Compound & Space group & Method & Calculated band gap [eV] \\
\hline
BiThO3(IO3) & Pbca, no. 61 & hybrid DFT (HSE06) & 3.6 \\